First-principles data

r2SCAN+rVV10 predicts that the I4̄2d CuInSe₂ (103)/I4̄2d CuInS₂ (103) interface, lattice match 3 has a work of separation of 1.64 J/m², a closest atomic contact across the interface of 2.23 Å and a potential step due to the interface dipole of -0.28 eV.

GFN1-xTB (tight binding) predicts that B7N4P3 (I-4m2) has a directional harmonic mean hole mass ⟨1/m_h*⟩⁻¹ of 0.519 mₑ.

r2SCAN+U gives NaLi₂CeBr₆ (R3) a magnetisation μ_0M of 0.041 T.

r²SCAN gives MnPd₈Bi₂ (Immm) a Mn 3d partial density of states at the Fermi level per eV per Mn atom of 0.13, a Pd 4d partial density of states at the Fermi level per eV per Pd atom of 0.23, a Bi 6s partial density of states at the Fermi level per eV per Bi atom of 0.089 and a Bi 6p partial density of states at the Fermi level per eV per Bi atom of 0.39.

r²SCAN predicts that ordered Cu₂Ga₀.₅Al₀.₅ (C2/m) has an absolute value of the nuclear quadrupole coupling constant of aluminum of 2.48 MHz and a highest zero-field quadrupole resonance frequency of the Al nuclei of 0.671 MHz.

r²SCAN predicts that Sr₃Ga₂N₄ (Pnna) has an average on-site IFC (Sr) of 108 N/m, an average on-site IFC (Ga) of 265 N/m and an average on-site IFC (N) of 168 N/m.

r²SCAN gives Y₂Pt₂Au (P4/mbm) an absorption cross section per unit volume of a small sphere in water from 400 to 700 nm of 18 μm²/μm³ and an absorption cross section per unit volume of a small sphere in water from 700 to 1350 nm of 6.5 μm²/μm³.

GGA-PBEsol gives Ru₅Sn₂Si (I4/mmm) (remark: doubtful) a K_0 of 220 GPa.

r²SCAN predicts that YCu₂/SiGe (110) has an interface energy of -0.44 J/m².

r²SCAN gives Sr3Ir2Ge3 (Cmcm) an interband part of Im ε(ω) at a photon energy of 0.5 eV of 74, an interband part of Im ε(ω) at a photon energy of 0.75 eV of 42, an interband part of Im ε(ω) at a photon energy of 1 eV of 20, an interband part of Im ε(ω) at a photon energy of 1.25 eV of 14, an interband part of Im ε(ω) at a photon energy of 1.5 eV of 11 and an interband part of Im ε(ω) at a photon energy of 2 eV of 11.

r²SCAN gives Ti₃NiC (Cmcm) (remark: metallic, and in good metals electrons carry most of the heat) a ratio of bulk modulus to shear modulus of 1.97, a longitudinal acoustic velocity of 7.36 km/s, a shear wave velocity of 4.05 km/s, a Debye sound velocity v_D of 4.51 km/s, a T_Debye of 569 K and an amorphous limit of the lattice thermal conductivity of 1.5 W/mK.

Measurements on ZnS (wurtzite, P63mc) find a hole mass of 1.4 m_e (along c). Measurements on ZnS (α, P63mc) find a hole mass of 0.5 m_e (in the basal plane). r²SCAN gives 15R-ZnS (R3m) a hole effective mass in the ab plane of 0.95 mₑ and a m_h* (∥ c) of 1.5 mₑ.

r2SCAN+rVV10 with HSE06 band edges predicts that the Fm3̄m K₂Se (111)/P4̄2₁m BaTe₃ (101) interface has a valence-band offset (K₂Se minus BaTe₃) of -0.429 eV and a conduction-band offset (K₂Se minus BaTe₃) of 1.15 eV.

r2SCAN+rVV10 predicts that C₇H₁₅NO₁₀Zn (P1̄) has an energy above hull (E_hull) of 84 meV per atom, a cohesive energy of 4.49 eV atom⁻¹ and a volumetric mass density of 1.98 g/cm^3.

r2SCAN with HSE06 band edges predicts that Vac_Se in ordered Cd₀.₂Zn₀.₈Se (R3m) (3a site at x = 0, y = 0, z = 0.64, growth conditions giving the lowest defect formation energy) has an energy of defect formation with the Fermi level at the gap centre of 0.19 eV.

r2SCAN+rVV10 with HSE06 band edges gives the Fm3̄m ZrO₂ (110)/Pm3̄m CsBr (110) interface a valence-band offset (ZrO₂ minus CsBr) of 0.538 eV and a conduction-band offset (ZrO₂ minus CsBr) of -0.0330 eV.

r²SCAN gives Y₃Ge₇ (Cmmm) a calculated band-gap energy of 0.00 eV.

HSE06 with spin–orbit coupling gives the junction between InP and Cd₀.₈₇₅Mg₀.₁₂₅S₀.₈₁₂₅Se₀.₁₈₇₅, pseudomorphic on InP(110) (remark: this method failed a lab check: barrier for electrons) a conduction-band offset (Cd₀.₈₇₅Mg₀.₁₂₅S₀.₈₁₂₅Se₀.₁₈₇₅ minus InP) of -0.123 eV.

r²SCAN gives Ag₃MnCr₈S₁₆ (R3m) a K_0 of 88 GPa.

r2SCAN+rVV10 gives Ca₃GaO (Pm3̄m) ((001) biaxial strain, ε = -0.8%) (remark: doubtful: the k-mesh, or the interpolation on it, may be too coarse) an elastic strain energy of 1.153 meV per atom and an average in-plane stress (tensile positive) of -0.865 GPa.

r²SCAN predicts that Ta₂Rh₃Pt₄ (C2/m) has a modulus of rigidity (G) of 118 GPa, an elastic modulus of 309 GPa, a negative ratio of transverse to axial strain of 0.32, a volumetric mass density of 17.8 g/cm^3, a bulk modulus of 280 GPa and a universal elastic anisotropy (A_U) of 0.54.

r²SCAN predicts that Cl on Te's site next to a vacancy of Te in zinc-blende CdTe (F-43m) (remark: the host may rearrange around Cl_Te–v_Te(+1)) has a pair binding energy (Cl_Te⁺ + Vac_Te⁰ ⇌ (Cl_Te-Vac_Te)⁺, positive means attraction) of 0.31 eV.

HSE predicts that (NH₄)₂SeBr₆ (Fm3̄m) has a calculated direct band gap of 2.59 eV, a calculated E_g (with SOC) of 2.19 eV and a calculated spin-orbit-corrected direct band-gap energy of 2.47 eV.

r²SCAN predicts that CaBiO₂Cl (P2₁/m) (for T = 600 K) has a κ_L along a in a single 100 nm grain of 0.68 W/mK, a κ_L ∥ b (within one 100 nm grain) of 2.3 W/mK and a c-axis lattice thermal conductivity of a single 100 nm grain of 1.3 W/mK.